Calculated properties

[r2SCAN+U] CoCrB2O6 (C2/c): modulus of elasticity in shear = 134 GPa, E = 335 GPa
[r2SCAN+rVV10] rhombohedral AgBiSe2: modulus of elasticity in shear = 22 GPa, E = 60 GPa
[r2SCAN+U] Mg4VO5 (P-3m1): modulus of elasticity in shear = 128 GPa, E = 308 GPa
[r2SCAN+rVV10] ZrIrBi (F-43m): modulus of elasticity in shear = 64 GPa, E = 169 GPa
[r2SCAN+rVV10] CrO3 (Ama2): modulus of elasticity in shear = 10.1 GPa, E = 26.3 GPa, Poisson coefficient = 0.31, calculated density = 3.02 g/cm³, bulk modulus (K) = 19.5 GPa, elastic anisotropy (universal index) = 5.3 [lab value: density 2.8 g/cm³]
[r²SCAN] SrSeO4 (I41/a): modulus of elasticity in shear = 35 GPa, E = 92 GPa
[r²SCAN] Ti3Ni (Pm-3n): modulus of elasticity in shear = 39 GPa, E = 108 GPa
[r²SCAN] CaZn2N2 (P-3m1): modulus of elasticity in shear = 90.2 GPa, E = 221 GPa, Poisson coefficient = 0.23, calculated density = 5.39 g/cm³, bulk modulus (K) = 135 GPa, elastic anisotropy (universal index) = 0.14
[r2SCAN+rVV10] HfBi (Pmmn): modulus of elasticity in shear = 25.3 GPa, E = 64.2 GPa, Poisson coefficient = 0.27, calculated density = 12 g/cm³, bulk modulus (K) = 38.3 GPa, elastic anisotropy (universal index) = 2.6
[r²SCAN] KBO2 (R-3c): modulus of elasticity in shear = 15.5 GPa, E = 40.8 GPa, Poisson coefficient = 0.32, calculated density = 2.40 g/cm³, bulk modulus (K) = 33.3 GPa, elastic anisotropy (universal index) = 1.2 [lab value: density 2.3 g/cm³ (298 K)]
[r²SCAN] PrMn2Si2B (P4/mmm): modulus of elasticity in shear = 88.5 GPa, E = 212 GPa
[r2SCAN+U] Tl2Mo3O12 (R-3): modulus of elasticity in shear = 10 GPa, E = 24 GPa
[r2SCAN+rVV10] Ba2Se3S (P1): modulus of elasticity in shear = 13.1 GPa, E = 35.1 GPa, Poisson coefficient = 0.34, calculated density = 4.69 g/cm³, bulk modulus (K) = 35.8 GPa, elastic anisotropy (universal index) = 1.1
[r²SCAN] TbIn3F6 (R3): modulus of elasticity in shear = 4 GPa, E = 9 GPa
[r2SCAN+rVV10] C12H12N2Te2 (P-1): modulus of elasticity in shear = 5.7 GPa, E = 14.6 GPa, Poisson coefficient = 0.28, calculated density = 2.33 g/cm³, bulk modulus (K) = 10.6 GPa, elastic anisotropy (universal index) = 2.4
[r2SCAN+rVV10] AgCSO3F3 (R-3): modulus of elasticity in shear = 6.0 GPa, E = 16.2 GPa, Poisson coefficient = 0.34, calculated density = 3.43 g/cm³, bulk modulus (K) = 16.4 GPa, elastic anisotropy (universal index) = 0.41
[r²SCAN] Nb2B (I4/mcm): modulus of elasticity in shear = 157 GPa, E = 383 GPa, Poisson coefficient = 0.22, calculated density = 7.92 g/cm³, bulk modulus (K) = 230 GPa, elastic anisotropy (universal index) = 0.13
[r²SCAN] KHoW2O8 (C2/c): modulus of elasticity in shear = 45.8 GPa, E = 120 GPa, Poisson coefficient = 0.31, calculated density = 7.43 g/cm³, bulk modulus (K) = 104 GPa, elastic anisotropy (universal index) = 0.88
[r2SCAN+rVV10] TiSn(PO4)2 (P21/m): modulus of elasticity in shear = 26.5 GPa, E = 68.8 GPa, Poisson coefficient = 0.30, calculated density = 3.77 g/cm³, bulk modulus (K) = 47.7 GPa, elastic anisotropy (universal index) = 3.3
[r²SCAN] Ag2AuIrS4 (Pbam): modulus of elasticity in shear = 28 GPa, E = 75 GPa
[r²SCAN] SmMn6Ge6 (P6/mmm): modulus of elasticity in shear = 92.0 GPa, E = 223 GPa, Poisson coefficient = 0.21, calculated density = 7.92 g/cm³, bulk modulus (K) = 128 GPa, elastic anisotropy (universal index) = 0.13
[r²SCAN] BaIr2 (P4132): modulus of elasticity in shear = 28 GPa, E = 78 GPa
[r²SCAN] Ti2WPd (Fm-3m): modulus of elasticity in shear = 83 GPa, E = 218 GPa
[r²SCAN] BaPt3P2 (C2/m): modulus of elasticity in shear = 31.3 GPa, E = 86.0 GPa, Poisson coefficient = 0.37, calculated density = 10.7 g/cm³, bulk modulus (K) = 104 GPa, elastic anisotropy (universal index) = 12
[r²SCAN] Ca2Au3As (Cmce): modulus of elasticity in shear = 21 GPa, E = 57 GPa
[r²SCAN] LaIrP (P213): modulus of elasticity in shear = 32.0 GPa, E = 89.0 GPa, Poisson coefficient = 0.39, calculated density = 9.57 g/cm³, bulk modulus (K) = 135 GPa, elastic anisotropy (universal index) = 0.55
[r²SCAN] YRhPd2B (P4/mmm): modulus of elasticity in shear = 25.1 GPa, E = 71.8 GPa, Poisson coefficient = 0.43, calculated density = 9.01 g/cm³, bulk modulus (K) = 167 GPa, elastic anisotropy (universal index) = 4.9
[r²SCAN] Mg2B2O5 (P-1): modulus of elasticity in shear = 66.4 GPa, E = 170 GPa, Poisson coefficient = 0.28, calculated density = 2.92 g/cm³, bulk modulus (K) = 121 GPa, elastic anisotropy (universal index) = 1.5 [lab value: density 2.92 g/cm³ (triclinic); Mg2B2O5 (phase not stated): Young's modulus 264.6 GPa (single crystal, whisker, along its axis)]
[r2SCAN+rVV10] C6H7BrO4 (P-1): modulus of elasticity in shear = 7.4 GPa, E = 18.2 GPa, Poisson coefficient = 0.23, calculated density = 2.02 g/cm³, bulk modulus (K) = 11.2 GPa, elastic anisotropy (universal index) = 0.63
[r²SCAN] TiNi2Ga5 (I4/mmm): modulus of elasticity in shear = 71.4 GPa, E = 181 GPa, Poisson coefficient = 0.27, calculated density = 7.81 g/cm³, bulk modulus (K) = 132 GPa, elastic anisotropy (universal index) = 0.03
[r²SCAN] Tutton salt K2Mg(SeO4)2·6H2O: modulus of elasticity in shear = 11.0 GPa, E = 28.8 GPa, Poisson coefficient = 0.31, calculated density = 2.40 g/cm³, bulk modulus (K) = 25.3 GPa, elastic anisotropy (universal index) = 0.46 [lab value: density 2.3645 g/cm³ (293 K)]
[r²SCAN] ScZr2CN2 (P-3m1): modulus of elasticity in shear = 179 GPa, E = 427 GPa